Simulation summary

compound	space group	system	theory	remark	result	measured
SrCa₂TeO₆	R3̄	-	r2SCAN	-	calculated band gap 4.12 eV	-
V₅Mn₄Ga	P4/mmm	-	r2SCAN	-	states at the Fermi level per eV per atom of its element (V 3d) 0.92; states at the Fermi level per eV per atom of its element (Mn 3d) 0.38; states at the Fermi level per eV per atom of its element (Ga 4s) 0.047; states at the Fermi level per eV per atom of its element (Ga 4p) 0.20	-
Ba2GeSe4	P21/m	-	r2SCAN+rVV10	-	vibrational free energy (50 K) 21 meV/atom; vibrational free energy (100 K) 14 meV/atom; vibrational free energy (200 K) -14 meV/atom; vibrational free energy (298 K) -53 meV/atom; vibrational free energy (600 K) -218 meV/atom; vibrational free energy (1000 K) -497 meV/atom	-
Fr₂RuF₆	P3̄m1	-	HSE06	-	calculated band gap 2.48 eV	-
NaRhZrO₄	Imma	Oᵢ center	r2SCAN with HSE06 band edges	-	unpaired electrons (charge 0) 0.00; unpaired electrons (charge -1) 1; unpaired electrons (charge -2) 0.00	-
Pd₈AuSn₂	P1̄	In_Sn center, 1 in every 6 substituted	MACE-MPA-0 (machine-learned potential)	-	substitution energy 0.14 eV	-
SrY₂Ni₉	R3̄m	-	r2SCAN	-	resistivity times mean free path along worst axis 20.3 ×10⁻¹⁶ Ω m²; spin polarisation of current -2 %	-
ordered MgTe₀.₅S₀.₅	I4̄2d	-	r2SCAN+rVV10 shifted to the HSE06 gap	-	onset of direct absorption at 1 per μm 3.55 eV; calculated onset above band gap 0.14 eV; onset of direct absorption at 10 per μm 4.27 eV; direct absorption at 589 nm 0.00 per μm; efficiency of an ideal solar cell 0.5 μm thick by direct absorption 1.2 %	-
Ba₂GeP₂	P2₁/c	As_P center, lattice site 4e (0.24, 0.1, 0.67), growth environment where the defect forms most readily	r2SCAN+rVV10 with HSE06 band edges	-	formation energy with Fermi level at valence band top (charge 0) 0.11 eV	-
MnP-type ruthenium monophosphide	-	neutral V_P center, phosphorus chemical potential at its upper limit	r2SCAN	-	unrelaxed formation energy 3.77 eV	-
zinc silicon nitride	R3̄m	uniaxial [112̄0] strain of +1%	mBJ	-	calculated smallest direct gap 3.952 eV	-
In₂TeSe₂	I4₁md	Teᵢ center, in the growth environment that most promotes this defect	r2SCAN+rVV10 with HSE06 band edges	further charges may be stable	formation energy with Fermi level at valence band top (charge +3) 0.20 eV; formation energy with Fermi level at valence band top (charge +2) -0.20 eV; formation energy with Fermi level at valence band top (charge +1) 0.48 eV	-
1T-tantalum(IV) selenide	-	uniaxial [112̄0] strain of +1.6%	BEEF-vdW	-	density of states within about 0.2 eV of the Fermi level 0.581 states/eV per atom; mean Fermi velocity 4.627 10⁵ m/s; energy relative to the unstrained cell 2.126 meV/atom; uniaxial stress, positive in tension 1.714 GPa	-
BaCaCu2P2	P-3m1	-	r2SCAN+D3(BJ)	-	density of states within about 0.2 eV of the Fermi level 0.151 states/eV per atom	-
Y₂OS₂(100) surface	P2₁/c	outermost layer S, subsurface Y	r2SCAN	-	surface energy 0.93 J/m2	-
Sr₂AuIn₇	P4̄m2	-	r2SCAN	-	states at Fermi level with spin-orbit coupling 0.25 per eV per atom	-
BaMg₃TiN₄	Cm	C_N center, Wyck. 2a, frac. coords. 0.62 0 0.37, most defect-favoring growth limit	r2SCAN with HSE06 band edges	-	formation energy with Fermi level in mid gap 1.69 eV	-
BaMg2Au2	I4/mmm	-	PBEsol+D3(BJ)	doubtful: it includes the strain energy of another functional's geometry	formation energy -0.58 eV/atom	-
Ti₂MnAl	P4/mmm	-	r2SCAN	-	plasma frequency 2.39 eV; rms Fermi velocity 3.12 ×10⁵ m/s; resistivity times mean free path 30.7 ×10⁻¹⁶ Ω m²; lowest plasma frequency 2.38 eV; highest plasma frequency 2.42 eV; resistivity times mean free path along best axis 26.2 ×10⁻¹⁶ Ω m²	-
LiMnTiF₆	P321	-	r2SCAN+U	-	field gradient Vzz (Mn) -1.71 ×10²¹ V/m²; field gradient's asymmetry (Mn) 0.87; quadrupole coupling size (Mn) 13.7 MHz; highest NQR line (Mn) 3.70 MHz; field gradient Vzz (Ti) 8.40 ×10²¹ V/m²; field gradient's asymmetry (Ti) 0.09	-
Sr₂Rh₇P₆	P4̄2₁m	-	r2SCAN	-	plasma frequency 2.26 eV; rms Fermi velocity 2.54 ×10⁵ m/s; resistivity times mean free path 27.2 ×10⁻¹⁶ Ω m²; lowest plasma frequency 1.51 eV; highest plasma frequency 3.28 eV; resistivity times mean free path along best axis 12.9 ×10⁻¹⁶ Ω m²	-
Cd₃BeTe₄	P4̄3m	-	r2SCAN+rVV10	-	energy above hull 30 meV/atom; cohesive energy 2.71 eV/atom; density 5.71 g/cm³; formation energy with spin-orbit coupling -0.465 eV/atom	-
zinc dioxide(001) surface	Pa3̄	7.3 Å slab	HSE06	-	surface electron affinity 2.27 eV	-
Cs₂PaOI₅	I4mm	-	r2SCAN+rVV10	-	electrons per atom (filled shells, Cs 5p) 6.0; band centre from the valence band top (filled shells, Cs 5p) -7.52 eV; electrons per atom (filled shells, Pa 6d) 2.4; band centre from the valence band top (filled shells, Pa 6d) -3.14 eV; electrons per atom (filled shells, Pa 5f) 1.7; band centre from the valence band top (filled shells, Pa 5f) -1.68 eV	-
anatase TiO2	I41/amd	Nb on Ti's site next to Y on Ti's site	HSE06	-	net spin moment (charge +1) 1 μB; net spin moment (charge 0) 0 μB	-
CsSmCdSe₃	Cmcm	-	r2SCAN+rVV10	-	electron mass (along a) 0.30 m_e; electron mass (along c) 0.97 m_e; electron mass (along b) 1.1 m_e	-
MgAgZnGa2	Cmcm	-	r2SCAN	-	interband ε2 (0.5 eV) 156; interband ε2 (0.75 eV) 89; interband ε2 (1 eV) 80; interband ε2 (1.25 eV) 48; interband ε2 (1.5 eV) 32; interband ε2 (2 eV) 22	-
SrCaAl	C2/m	-	r2SCAN	metallic, and in good metals electrons carry most of the heat	bulk over shear modulus 1.67; longitudinal sound speed 4.29 km/s; transverse sound speed 2.47 km/s; mean sound speed 2.74 km/s; Debye temperature 242 K; minimum lattice thermal conductivity 0.45 W/(m K)	-
amorphous MgAl2O4	-	Ti on Mg's site	HSE06	this method failed its lab check; a learned potential made the glass	standard deviation over sites of the transition level above valence band (+2/+1) 0.23 eV; standard deviation over sites of the transition level above valence band (+1/0) 0.21 eV	-
GaTeI	Pnma	-	r2SCAN+rVV10	-	density 5.15 g/cm³; energy above competing phases -37 meV/atom; cohesive energy 2.82 eV/atom	GaTeI (phase not stated): density 4.75 g/cm³
C7H9N3O4	P-1	-	r2SCAN + spin-orbit coupling	-	valence spin splitting 0.00 meV; valence spin splitting coefficient α 0.00 eV Å; conduction spin splitting 0.00 meV; conduction spin splitting coefficient α 0.00 eV Å	-
Mg₂ZnTe₃	Cc	-	r2SCAN+rVV10	-	energy above hull 14 meV/atom; cohesive energy 2.99 eV/atom; density 4.35 g/cm³; formation energy with spin-orbit coupling -0.841 eV/atom	-